Calculated properties

Nb2 Ru1 [Fmmm, No. 69] was studied in DFT (r2SCAN), where its cell volume (12 atoms) equals 198.5 Å³.
Within rVV10, Se2 Te4 Zr3 [P-3m1, No. 164] is found to have a cell volume (Z = 1) of 265.1 Å³ and a volume per atom of 29.46 Å³.